Simulation summary

Task: estimate the HSE06 result for a Te atom occupying a Sb lattice site (site 5 of 5) in Al6 As3 In2 Sb5 [R3m, rhombohedral] (site fraction 1/15).
Answer: theoretical maximum gap around the Fermi energy 0.206 eV and theoretical ε(lowest unoccupied) − ε(highest occupied) 0.000 eV

Task: estimate the strained cells' stresses (r²SCAN) result for AgScTe2 [P3m1] (temperature: 900, bands: hse06, carriers: electrons, doping: 19).
Answer: longitudinal elastic constant supplied to AMSET 71 GPa

Q: What does GW (G0W0@HSE06) give for Kr [Im-3m]?
A: The theoretical Eg^dir is 11.80 eV and the median ħω of optical transitions is 17.25 eV.
Experiment gives Kr (solid, Fm-3m) a band gap of 11.7 eV.

Q: What does r2SCAN give for Ga3 Mg2 Rh4 [C2/m, monoclinic]?
A: The imaginary part of the interband dielectric function at 3 eV is 11 and the imaginary part of the interband dielectric function at 5 eV is 7.7.

Task: estimate the r²SCAN shifted to the HSE06 gap result for B6 La4 O15 [C2/c, monoclinic].
Answer: static index of refraction (electronic only) 1.84, high-frequency dielectric constant ε∞ 3.38, real refractive index (589 nm) 1.86, birefringence in the long-wavelength limit 0.029, Δn at 589 nm 0.031 and Abbe value 62

Task: estimate the r2SCAN result for Fe14IrGa [Cmmm].
Answer: N(EF) including spin-orbit coupling 0.51 per eV per atom

Task: estimate the HSE06 result for Ca2RhN2 [C2/m].
Answer: theoretical bandgap energy 0.24 eV

Task: estimate the r2SCAN result for Al2 Co2 Y5 [Pbam, orthorhombic].
Answer: Bader partial charge averaged over Y sites 1.18 e, Bader partial charge averaged over Co sites -1.66 e and Bader partial charge averaged over Al sites -1.29 e